Calculated properties

| formula | symmetry | case | functional | result |
|---|---|---|---|---|
| FeGe$_2$LaRh | I-4m2 | - | r2SCAN | EFG tensor eigenvalue V$_{zz}$ for La -5.78 ×10²¹ V/m²; La quadrupolar asymmetry parameter η$_Q$ 0.06; La quadrupolar coupling constant C$_Q$ (absolute value) 28.8 MHz; position of the highest-frequency peak in the lanthanum NQR spectrum 6.17 MHz; EFG tensor eigenvalue V$_{zz}$ for Fe 1.25 ×10²¹ V/m²; Fe quadrupolar asymmetry parameter η$_Q$ 0.51 |
| Ca$_2$PtRhZn (010) surface | Imm2 | top layer Ca, then RhPtZn | r2SCAN | surface formation energy 0.91 J/m2 |